First-principles data

Within r2SCAN, AlGa$_{3}$PAs$_{3}$ (space group Pmm2) (+1.5% (001) biaxial strain) is found to have a volume per atom of 23 Å³/atom.